Simulation summary

Crystal  Space group  System  Theory  Remark  Result
cubic Ag3Sn2Si3P6  I-43m  vacancy on the P sublattice  r²SCAN with HSE06 band edges  -  unpaired electrons (charge -1) 0.00; unpaired electrons (charge -2) 1; unpaired electrons (charge -3) 0.00
tetragonal Sr3Ca2Bi2O2  P-4m2  -  HSE06 hybrid DFT  doubtful: the cell and its end members may not have kept one structure  energy of mixing from Sr5Bi2O2 and Ca5Bi2O2 in the P4/mmm structure 31.57 meV/atom